Crystal; Symmetry; Theory; Result
AsN2O2Sb; P1, triclinic; LDA; unit cell volume (Z = 1) 99.16 Å³
Li4Ba4MgB30 (lithium barium magnesium boride); P4/m, tetragonal; r²SCAN; "unit cell volume 395.9 Å³; number of formula units Z 1; volume per atom 10.15 Å³"
CuGaI4; C2/m; LDA; "unit cell volume 357.8 Å³; number of atoms in the cell 12"
Hf2Co6B; Fm-3m; r²SCAN; "unit cell volume (36 atoms) 419.4 Å³; volume per atom 11.65 Å³"
InHf3S6; P-31m; r²SCAN; "unit cell volume 265.7 Å³; number of formula units Z 1"
Pt-Zn compound PtZn4; I4/m, tetragonal; r²SCAN; "unit cell volume 139.8 Å³; number of formula units Z 2"
alpha-GeTe; R3m; PBE; "unit cell volume (hexagonal axes) 168.5 Å³; number of atoms in the cell 6"
Sc-Fe-Os-Tl compound Sc4FeOsTl2; P4/mmm, tetragonal; r²SCAN; "unit cell volume (8 atoms) 157.5 Å³; volume per atom 19.69 Å³"
Al3Ga3PSb5; P3m1, trigonal; PET-OMat-S (machine-learned potential); unit cell volume (Z = 1) 343.3 Å³
MnP-type SV; -; SevenNet-0 (machine-learned potential); "unit cell volume 107.7 Å³; number of atoms in the cell 8; volume per atom 13.46 Å³"
Eu-Cd compound EuCd2; Imma, orthorhombic; PBEsol; "unit cell volume 299.3 Å³; number of atoms in the cell 12"
Mg3Pd2AuH3; P-4m2; r²SCAN; unit cell volume (9 atoms) 111.5 Å³